RuSn6Bi2 (space group P-62m); r2SCAN+rVV10; intraband plasma frequency 4.16 eV; root-mean-square Fermi velocity 5.98 ×10⁵ m/s; ρλ 18.1 ×10⁻¹⁶ Ω m²; minimum unscreened plasma frequency 3.71 eV; maximum Drude plasma frequency 4.93 eV; resistivity–mean free path product along the best axis 11.8 ×10⁻¹⁶ Ω m²
SrPtAuAl₂ (space group P4/nmm); r²SCAN; intraband plasma frequency 4.59 eV; root-mean-square Fermi velocity 5.71 ×10⁵ m/s; ρλ 14.1 ×10⁻¹⁶ Ω m²; minimum unscreened plasma frequency 3.37 eV; maximum Drude plasma frequency 5.09 eV; resistivity–mean free path product along the best axis 11.3 ×10⁻¹⁶ Ω m²
Ca2InGa (space group Fm-3m); r²SCAN; intraband plasma frequency 6.33 eV; root-mean-square Fermi velocity 9.66 ×10⁵ m/s; ρλ 12.2 ×10⁻¹⁶ Ω m²
LaNiPt2 (space group R-3m); r²SCAN; intraband plasma frequency 2.79 eV; root-mean-square Fermi velocity 3.07 ×10⁵ m/s; ρλ 20.8 ×10⁻¹⁶ Ω m²; minimum unscreened plasma frequency 2.66 eV; maximum Drude plasma frequency 2.85 eV; resistivity–mean free path product along the best axis 20.7 ×10⁻¹⁶ Ω m²
Ba2PdIn7 (space group P-4m2); r²SCAN; intraband plasma frequency 4.06 eV; root-mean-square Fermi velocity 6.51 ×10⁵ m/s; ρλ 21.4 ×10⁻¹⁶ Ω m²; minimum unscreened plasma frequency 3.06 eV; maximum Drude plasma frequency 4.47 eV; resistivity–mean free path product along the best axis 17.5 ×10⁻¹⁶ Ω m²
KCuTeSe₃ (space group P2₁/m); r2SCAN+rVV10; intraband plasma frequency 0.99 eV; root-mean-square Fermi velocity 2.30 ×10⁵ m/s; ρλ 151 ×10⁻¹⁶ Ω m²; minimum unscreened plasma frequency 0.20 eV; maximum Drude plasma frequency 1.57 eV; resistivity–mean free path product along the best axis 61.0 ×10⁻¹⁶ Ω m²
TaNb2Se4 (space group C2/m); r²SCAN; intraband plasma frequency 2.19 eV; root-mean-square Fermi velocity 3.50 ×10⁵ m/s; ρλ 37.0 ×10⁻¹⁶ Ω m²; minimum unscreened plasma frequency 1.39 eV; maximum Drude plasma frequency 2.80 eV; resistivity–mean free path product along the best axis 23.0 ×10⁻¹⁶ Ω m²
TiNb₆Mo₂ (space group C2/m); r²SCAN; intraband plasma frequency 5.53 eV; root-mean-square Fermi velocity 4.19 ×10⁵ m/s; ρλ 7.33 ×10⁻¹⁶ Ω m²; minimum unscreened plasma frequency 4.70 eV; maximum Drude plasma frequency 6.77 eV; resistivity–mean free path product along the best axis 4.81 ×10⁻¹⁶ Ω m²
LaNiAu (space group C2/m); r²SCAN; intraband plasma frequency 3.22 eV; root-mean-square Fermi velocity 3.65 ×10⁵ m/s; ρλ 18.9 ×10⁻¹⁶ Ω m²; minimum unscreened plasma frequency 3.09 eV; maximum Drude plasma frequency 3.43 eV; resistivity–mean free path product along the best axis 17.4 ×10⁻¹⁶ Ω m²
TaRu₃ (space group R3̄m); r²SCAN; intraband plasma frequency 4.17 eV; root-mean-square Fermi velocity 2.97 ×10⁵ m/s; ρλ 9.73 ×10⁻¹⁶ Ω m²; minimum unscreened plasma frequency 3.97 eV; maximum Drude plasma frequency 4.27 eV; resistivity–mean free path product along the best axis 9.62 ×10⁻¹⁶ Ω m²
SrHg₂Sn₂ (space group C2/m); r²SCAN; intraband plasma frequency 2.89 eV; root-mean-square Fermi velocity 6.81 ×10⁵ m/s; ρλ 41.8 ×10⁻¹⁶ Ω m²; minimum unscreened plasma frequency 2.48 eV; maximum Drude plasma frequency 3.17 eV; resistivity–mean free path product along the best axis 33.7 ×10⁻¹⁶ Ω m²
ScMgZrIn (space group Pmmm); r²SCAN; intraband plasma frequency 3.56 eV; root-mean-square Fermi velocity 4.83 ×10⁵ m/s; ρλ 19.5 ×10⁻¹⁶ Ω m²; minimum unscreened plasma frequency 1.98 eV; maximum Drude plasma frequency 4.30 eV; resistivity–mean free path product along the best axis 13.5 ×10⁻¹⁶ Ω m²
Zr₃Ni₂ (space group P4/mbm); r²SCAN; intraband plasma frequency 2.92 eV; root-mean-square Fermi velocity 2.45 ×10⁵ m/s; ρλ 15.0 ×10⁻¹⁶ Ω m²; minimum unscreened plasma frequency 2.26 eV; maximum Drude plasma frequency 3.91 eV; resistivity–mean free path product along the best axis 8.34 ×10⁻¹⁶ Ω m²
LaY2Mg6 (space group P6/mmm); r²SCAN; intraband plasma frequency 3.74 eV; root-mean-square Fermi velocity 4.36 ×10⁵ m/s; ρλ 16.3 ×10⁻¹⁶ Ω m²; minimum unscreened plasma frequency 3.10 eV; maximum Drude plasma frequency 4.77 eV; resistivity–mean free path product along the best axis 10.1 ×10⁻¹⁶ Ω m²
SrAg2Zn (space group Cmcm); r²SCAN; intraband plasma frequency 4.47 eV; root-mean-square Fermi velocity 7.05 ×10⁵ m/s; ρλ 18.5 ×10⁻¹⁶ Ω m²; minimum unscreened plasma frequency 4.26 eV; maximum Drude plasma frequency 4.63 eV; resistivity–mean free path product along the best axis 16.6 ×10⁻¹⁶ Ω m²
CoPd3In2Se6 (space group P-3m1); r²SCAN; intraband plasma frequency 2.77 eV; root-mean-square Fermi velocity 5.51 ×10⁵ m/s; ρλ 36.1 ×10⁻¹⁶ Ω m²; minimum unscreened plasma frequency 2.63 eV; maximum Drude plasma frequency 2.85 eV; resistivity–mean free path product along the best axis 34.7 ×10⁻¹⁶ Ω m²
YFeAl₄ (space group P2₁/m); r²SCAN; intraband plasma frequency 2.16 eV; root-mean-square Fermi velocity 3.19 ×10⁵ m/s; ρλ 36.7 ×10⁻¹⁶ Ω m²; minimum unscreened plasma frequency 1.94 eV; maximum Drude plasma frequency 2.32 eV; resistivity–mean free path product along the best axis 33.4 ×10⁻¹⁶ Ω m²
Ca2Ni12As7 (space group P-6); r²SCAN; intraband plasma frequency 2.54 eV; root-mean-square Fermi velocity 2.14 ×10⁵ m/s; ρλ 18.1 ×10⁻¹⁶ Ω m²; minimum unscreened plasma frequency 1.84 eV; maximum Drude plasma frequency 3.54 eV; resistivity–mean free path product along the best axis 10.2 ×10⁻¹⁶ Ω m²
Eu₅Ge₃ (space group I4/mcm); r²SCAN; intraband plasma frequency 1.20 eV; root-mean-square Fermi velocity 1.30 ×10⁵ m/s; ρλ 57.1 ×10⁻¹⁶ Ω m²; minimum unscreened plasma frequency 0.73 eV; maximum Drude plasma frequency 1.38 eV; resistivity–mean free path product along the best axis 45.8 ×10⁻¹⁶ Ω m²
Ni6SbSe2 (space group I4mm); r²SCAN; intraband plasma frequency 3.40 eV; root-mean-square Fermi velocity 3.30 ×10⁵ m/s; ρλ 14.8 ×10⁻¹⁶ Ω m²; minimum unscreened plasma frequency 1.84 eV; maximum Drude plasma frequency 3.96 eV; resistivity–mean free path product along the best axis 11.2 ×10⁻¹⁶ Ω m²
YCoGe2 (space group Cmcm); r²SCAN; intraband plasma frequency 4.62 eV; root-mean-square Fermi velocity 5.82 ×10⁵ m/s; ρλ 13.7 ×10⁻¹⁶ Ω m²; minimum unscreened plasma frequency 2.71 eV; maximum Drude plasma frequency 5.65 eV; resistivity–mean free path product along the best axis 9.34 ×10⁻¹⁶ Ω m²
Y₂Pd₄GeSi₃ (space group P4̄m2); r²SCAN; intraband plasma frequency 5.09 eV; root-mean-square Fermi velocity 6.10 ×10⁵ m/s; ρλ 12.1 ×10⁻¹⁶ Ω m²; minimum unscreened plasma frequency 3.67 eV; maximum Drude plasma frequency 5.67 eV; resistivity–mean free path product along the best axis 9.93 ×10⁻¹⁶ Ω m²
MgPd7Si2 (space group I4/mmm); r²SCAN; intraband plasma frequency 4.21 eV; root-mean-square Fermi velocity 6.71 ×10⁵ m/s; ρλ 19.5 ×10⁻¹⁶ Ω m²; minimum unscreened plasma frequency 4.19 eV; maximum Drude plasma frequency 4.26 eV; resistivity–mean free path product along the best axis 18.1 ×10⁻¹⁶ Ω m²
VFePdPt (space group I-4m2); r²SCAN; intraband plasma frequency 3.84 eV; root-mean-square Fermi velocity 3.62 ×10⁵ m/s; ρλ 14.6 ×10⁻¹⁶ Ω m²; minimum unscreened plasma frequency 3.58 eV; maximum Drude plasma frequency 4.30 eV; resistivity–mean free path product along the best axis 12.4 ×10⁻¹⁶ Ω m²